formula; space group; functional; remark; result
BaPtAl intermetallic; P6̄m2; PBEsol; -; "conventional cell volume 79.65 Å³; number of formula units Z 1"
AlIn₃Sb₂Bi₂; Fmm2; MACE-MPA-0 (machine-learned potential); -; "unit-cell volume 1017 Å³; number of formula units Z 4"
silver mercury selenide Ag₂HgSe₂; P2₁/c; r2SCAN; -; volume of the conventional unit cell (Z = 2) 230.2 Å³
LiRh3O6; I41/amd; r2SCAN; -; "unit cell volume 932.8 Å³; number of formula units Z 8; volume per atom 11.66 Å³"
fluorite titanium dioxide; -; PBE; -; "unit cell volume (Z = 4) 112.9 Å³; volume per atom 9.408 Å³"
SrBi intermetallic; P6₃/mmc; r2SCAN; -; "conventional cell volume (8 atoms) 316.0 Å³; volume per atom 39.50 Å³"
Ti₃Ru₄Pt intermetallic; Pmmm; PBEsol; -; "volume of the conventional unit cell (8 atoms) 113.6 Å³; volume per atom 14.21 Å³"
GaIn₃N₃As; Amm2; PET-OMAD-S (machine-learned potential); -; "volume of the unit cell 274.2 Å³; number of atoms in the cell 16"
Pt₂TeS; Fmmm; PBEsol; doubtful; "cell volume V 701.4 Å³; number of formula units Z 8; volume per atom 21.92 Å³"
hafnium titanium vanadium oxide HfTiV₂O₈; C222; MACE-MPA-0 (machine-learned potential); -; unit cell volume (24 atoms) 294.1 Å³
hafnium tungsten oxide Hf₅W₃O₁₉; P1̄; r2SCAN; -; unit cell volume (54 atoms) 649.6 Å³
tantalum tungsten selenide TaWSe₄; Pmmn; PBE+D3(BJ); -; unit-cell volume (12 atoms) 246.0 Å³
lead tin sulfide Pb₄SnS₅; C2/m; PET-MAD-S 1.6 (machine-learned potential); -; "unit-cell volume 527.7 Å³; number of atoms in the cell 20"
indium scandium oxide InScO₃; C2/m; LDA; -; conventional cell volume (20 atoms) 245.9 Å³
orthorhombic indium monosulfide; -; PBEsol; -; conventional cell volume (Z = 4) 184.9 Å³
Sn3Te2Se; C2/c; r2SCAN+rVV10; -; unit cell volume (24 atoms) 721.0 Å³